r²SCAN+rVV10 predicts that tetragonal BaPdSb (space group No. 109) has an optical reflectivity R at 450 nm of 27 %, an optical reflectivity R at 550 nm of 41 %, an optical reflectivity R at 633 nm of 44 % and an optical reflectivity R at 650 nm of 43 %.

r²SCAN predicts that Rh5InGa4 (space group P4/mmm) has an optical reflectivity R at 450 nm of 46 %, an optical reflectivity R at 550 nm of 47 %, an optical reflectivity R at 633 nm of 46 % and an optical reflectivity R at 650 nm of 46 %.